We ran r²SCAN+U on RaV(PO₄)₂ (space group No. 12) and found that its unit cell volume (24 atoms) is 336.5 Å³.

When tungsten ditelluride (space group No. 160) is calculated with r²SCAN+rVV10, the unit cell volume (hexagonal axes) is 233.2 Å³, the number of atoms in the cell is 9 and the volume per atom is 25.91 Å³.

When Tl₂HgS₄ (space group No. 82) is calculated with r²SCAN+rVV10, the unit cell volume (14 atoms) is 366.2 Å³.

We ran PBEsol on rutile vanadium dioxide (space group No. 136) and found that its unit cell volume (6 atoms) is 57.84 Å³.

When V₃Pd₄ (space group No. 191) is calculated with HSE06, the unit cell volume is 97.67 Å³ and the number of formula units Z is 1.

We ran r2SCAN on Ge5Se7 (space group C2/m) and found that its unit cell volume is 584.0 Å³ and its number of formula units Z is 2.

We ran MACE-MPA-0 (machine-learned potential) on PtMn (space group No. 123) and found that its unit cell volume (2 atoms) is 30.02 Å³ and its volume per atom is 15.01 Å³.

When InGaBi2 (space group C2/m) is calculated with PBEsol, the unit cell volume is 434.0 Å³ and the number of formula units Z is 4.

We ran PET-OMAD-S (machine-learned potential) on BaAgAs (space group No. 194) and found that its unit cell volume (6 atoms) is 161.4 Å³.

We ran r2SCAN on NiAu₂Si (space group No. 139) and found that its unit cell volume is 117.4 Å³ and its number of formula units Z is 2.

We ran HSE06 on V₇Ru (space group No. 139) and found that its unit cell volume is 207.0 Å³, its number of atoms in the cell is 16 and its volume per atom is 12.93 Å³.

We ran PBEsol on Ti₆PtSn₂ (space group No. 189) and found that its unit cell volume (9 atoms) is 158.9 Å³.

When CrVF₇ (space group No. 14) is calculated with r²SCAN+U+rVV10, the unit cell volume (Z = 4) is 420.1 Å³.

We ran HSE06 on Cu₂CdGeSe₂S₂ (space group No. 5) and found that its unit cell volume (16 atoms) is 346.9 Å³.

When Cd₂Zn₂SSe₃ (space group No. 160) is calculated with MACE-MPA-0 (machine-learned potential), the unit cell volume (hexagonal axes) is 621.5 Å³ and the number of formula units Z is 3.

We ran r²SCAN+U on Ca₄ZnFe₃Si₈O₂₄ (space group No. 3) and found that its unit cell volume is 450.4 Å³ and its number of atoms in the cell is 40.